{"formula": "Cs3AgZnGaSb3", "sg": "No. 190", "xc": "HSE06+D3", "unit-cell volume (Z = 2) [Å³]": 630.0}
{"formula": "ZrCo6Zn5", "sg": "No. 65", "xc": "r2SCAN", "unit-cell volume (Z = 2) [Å³]": 304.1}
{"formula": "Al2BN3", "sg": "No. 186", "xc": "PET-MAD-S 1.6 (machine-learned potential)", "unit-cell volume (12 atoms) [Å³]": 107.4, "volume per atom [Å³]": 8.952}
{"formula": "Li(CF4)3(PF6)", "sg": "No. 2", "xc": "r2SCAN+rVV10", "unit-cell volume [Å³]": 647.2, "number of atoms in the cell": 46}